Simulation summary

Within r²SCAN, Al3NiGe3 [P3m1, no. 156] is found to have a unit cell volume (77 atoms) of 1461 Å³.
TaZrN2 [P4/mmm, no. 123] was studied in LDA, where its unit cell volume (4 atoms) equals 43.48 Å³ and its volume per atom equals 10.87 Å³.
WNbInN4 [Pmma, no. 51] was studied in r²SCAN, where its unit cell volume equals 173.3 Å³ and its number of atoms in the cell equals 14.
lanthanum titanium trioxide [P3m1, no. 156] was studied in MACE-MPA-0 (machine-learned potential), where its unit cell volume (Z = 1) equals 67.86 Å³ and its volume per atom equals 13.57 Å³.
Within PET-OMat-S (machine-learned potential), SnBiInS [R3m, no. 160] is found to have a cell volume V (hexagonal axes, 12 atoms) of 402.9 Å³ and a volume per atom of 33.57 Å³.
potassium tetraselenotungstate [Pnma, no. 62] was studied in r²SCAN+rVV10, where its cell volume equals 862.4 Å³ and its number of formula units Z equals 4.
Within r²SCAN+rVV10, TaSeS [P-3m1] is found to have a volume of the conventional unit cell of 125.5 Å³ and a number of formula units Z of 2.
AlB3N3P [P3m1, no. 156] was studied in r²SCAN+D3(BJ), where its conventional cell volume (Z = 1) equals 105.0 Å³.
cubic hafnium(IV) oxide was studied in PBE+D3(BJ), where its unit cell volume (Z = 4) equals 130.5 Å³.
Al2GaInSb4 [P-4m2, no. 115] was studied in PET-OMat-S (machine-learned potential), where its volume of the unit cell (8 atoms) equals 253.3 Å³ and its volume per atom equals 31.66 Å³.
Within r²SCAN, Ti2V4C3P3 [C2/c] is found to have a volume of the unit cell of 551.5 Å³, a number of atoms in the cell of 48 and a volume per atom of 11.49 Å³.
h-gallium monotelluride was studied in PBEsol+D3, where its cell volume (8 atoms) equals 231.9 Å³.
Within GGA-PBEsol, K2Li4LuScSb4 [C2/m] is found to have a volume of the unit cell of 614.3 Å³, a number of atoms in the cell of 24 and a volume per atom of 25.59 Å³.
Within SCAN+rVV10, gallium orthovanadate [P2/c, no. 13] is found to have a unit-cell volume (12 atoms) of 114.9 Å³ and a volume per atom of 9.579 Å³.
Within CAM-B3LYP, SnMgSe2 [P-3m1, no. 164] is found to have a unit-cell volume (Z = 1) of 98.67 Å³ and a volume per atom of 24.67 Å³.
perovskite GaYO3 was studied in PET-OMAD-S (machine-learned potential), where its cell volume V equals 218.6 Å³, its number of atoms in the cell equals 20 and its volume per atom equals 10.93 Å³.
InAgCs2At6 [Fm-3m, no. 225] was studied in r²SCAN+rVV10, where its volume of the unit cell (Z = 4) equals 1774 Å³.
Within GGA-PBE, RuReVGe [P4/nmm, no. 129] is found to have a cell volume V of 111.4 Å³ and a number of atoms in the cell of 8.
Within r²SCAN+U, V6Sr8O19 [C2, no. 5] is found to have a unit cell volume (66 atoms) of 845.5 Å³ and a volume per atom of 12.81 Å³.
Within r²SCAN, ZnMnS2 [P-4m2] is found to have a unit cell volume of 81.68 Å³ and a number of formula units Z of 1.
In2TeS [Fmmm] was studied in GGA-PBEsol, where its conventional cell volume equals 888.6 Å³ and its number of atoms in the cell equals 32.
SnGe3Si2N8 [Pm, no. 6] was studied in MACE-MPA-0 (machine-learned potential), where its conventional cell volume (14 atoms) equals 176.5 Å³.
Within PBE+D3, AlInCu2S4 [I-4, no. 82] is found to have a cell volume V of 315.8 Å³ and a number of atoms in the cell of 16.
Sc2HfIn3 [P4/mmm] was studied in HISS, where its unit cell volume equals 131.0 Å³ and its number of atoms in the cell equals 6.
InBa2F8 [C2/m, no. 12] was studied in r²SCAN, where its volume of the conventional unit cell equals 334.2 Å³ and its number of formula units Z equals 2.
beta-trigermanium tetranitride [P6_3/m, no. 176] was studied in PET-OMAD-S (machine-learned potential), where its volume of the unit cell (Z = 2) equals 173.2 Å³.
CdBrCl [I4/m, no. 87] was studied in r²SCAN+rVV10, where its unit cell volume equals 714.2 Å³, its number of atoms in the cell equals 24 and its volume per atom equals 29.76 Å³.
PbSnTl2Se3 [Cm, no. 8] was studied in r²SCAN, where its unit-cell volume (14 atoms) equals 432.7 Å³.
ZnPbSSe [P6_3mc, no. 186] was studied in SCAN, where its volume of the conventional unit cell equals 223.1 Å³ and its number of formula units Z equals 2.
zinc silicon nitride [R-3m, no. 166] was studied in GGA-PBEsol, where its unit cell volume (hexagonal axes, 12 atoms) equals 102.7 Å³.
Pd2RhSc [P4/mmm, no. 123] was studied in GGA-PBEsol, where its volume of the unit cell equals 60.14 Å³ and its number of atoms in the cell equals 4.
Si3Te4 [R-3m, no. 166] was studied in rVV10, where its unit-cell volume (hexagonal axes, Z = 3) equals 569.5 Å³ and its volume per atom equals 27.12 Å³.